[r²SCAN+rVV10] Y2SbS (space group R-3m): hull distance = 49 meV/atom, cohesive energy = 5.45 eV/atom, density of states at the Fermi level = 0.39 per eV per atom, unrenormalised electronic heat capacity coefficient = 3.68 mJ/(mol K²), density ρ = 5.50 g/cm³, formation energy per atom including spin-orbit coupling = -1.809 eV/atom
[harmonic phonons in HSE06 (as a correction to r²SCAN's)] ordered Hf0.5Zr0.5O2 (space group #115): vibrational contribution to the entropy at T = 298 K at the HSE06 level = 58.5 J/(mol K), CV (298 K, harmonic, HSE06) = 56.4 J/(mol K), first phononic band gap edge ratio ω_top/ω_bottom from HSE06 (1 when there is no gap) = 1, highest Γ-point phonon frequency without LO-TO splitting (HSE06) = 666 cm^-1, largest imaginary phonon frequency (HSE06, given as negative, 0 if none) = 0 cm^-1, lowest zone-center optical phonon frequency (HSE06, imaginary shown as negative) = 89 cm^-1